Calculated properties

At the DFT (r2SCAN) level, Ti4MnIr [P4/mmm] shows a Fermi-level DOS projected onto Ti 3d orbitals (per eV per Ti atom) of 0.87, a Fermi-level DOS projected onto Mn 3d orbitals (per eV per Mn atom) of 1.12 and a Fermi-level DOS projected onto Ir 5d orbitals (per eV per Ir atom) of 0.28.